DFT results

CaSbAsO6 (space group P-31m, No. 162), fixed SrSbAsO6 cell / DFT-LDA / mean electron mass 0.44 electron masses
V2O3F3 (space group P1, No. 1) / r2SCAN+U / mean electron mass 3.00 electron masses